DFT results

r2SCAN+rVV10 predicts that Pb3AuS4 (space group I4/mmm, no. 139) has a total magnetic moment per atom of 0.00 μB/atom.

r2SCAN+rVV10 predicts that AgCrTiS4 (space group P2/m, no. 10) has a density ρ of 4.26 g/cm^3, a formation energy with respect to competing phases of 9 meV atom⁻¹ and a cohesive energy per atom of 4.51 eV per atom.

r²SCAN gives CaAuN (space group P42/mmc) a density ρ of 7.93 g/cm^3, a formation energy with respect to competing phases of 204 meV atom⁻¹ and a density of states at the Fermi level of 0.061 per eV per atom.

PBEsol predicts that CsCl-type RuSi (space group Pm-3m) (-1.5% uniaxial strain along [110]) has a Drude ħω_p (rms average over x, y and z) of 5.409 eV, an orientation-averaged ρλ product of 18.63 10⁻¹⁶ Ω m², an energy difference ΔE with respect to the unstrained lattice of 1.831 meV atom⁻¹ and a uniaxial stress (tension positive) of -3.528 GPa.